We ran DFT (r2SCAN) on PtNiCaSi2 (space group I-4m2) and found that its imaginary part of the interband dielectric function at 0.5 eV is 68, its imaginary part of the interband dielectric function at 0.75 eV is 53, its imaginary part of the interband dielectric function at 1 eV is 32, its imaginary part of the interband dielectric function at 1.25 eV is 18, its imaginary part of the interband dielectric function at 1.5 eV is 13 and its imaginary part of the interband dielectric function at 2 eV is 8.1.

We ran r2SCAN+U on CrYSeO6 (space group P-31c) (at T = 600 K) and found that its median mean free path of heat-carrying phonons is 16 nm, its median group velocity of heat-carrying phonons is 3.4 km/s and its κ-weighted median phonon relaxation time is 4.6 ps.

When electrons in ZnPdTeO6 (space group P-31c) is calculated with HSE06 with spin–orbit coupling, the Seebeck coefficient (1e+18 cm⁻³ doping, 300 K) is -667 μV/K, the Seebeck coefficient (1e+19 cm⁻³ doping, 300 K) is -469 μV/K, the Seebeck coefficient (1e+20 cm⁻³ doping, 300 K) is -275 μV/K and the Seebeck coefficient (1e+21 cm⁻³ doping, 300 K) is -107 μV/K.

We ran DFT (r2SCAN) on GaAuBa (space group P-6m2) and found that its B0 is 48 GPa.

We ran DFT (r2SCAN) on NbCu3O4 (space group P-1) and found that its E_f is -1.52 eV/atom.

When VHg3Se2F6 (space group C2/m) is calculated with r2SCAN+U+rVV10, the electron effective mass m* is 9.40 m0.

When HfTi2PbO6 (space group Fm-3m) (at a pressure of 8 GPa) is calculated with DFT (r2SCAN) (remark: doubtful), the average DOS within approximately ±0.2 eV of the Fermi level is 0.365 states/eV per atom and the maximum atom-resolved spin moment is 0.908 μ_B.

When monolayer SnSe on V(100) is calculated with r2SCAN+rVV10 (remark: the sheet didn't stay whole), the work of separation without relaxation is 4.467 J/m², the WF of the contact is 3.880 eV and the vacuum level with the sheet relative to that without it is 0.708 eV.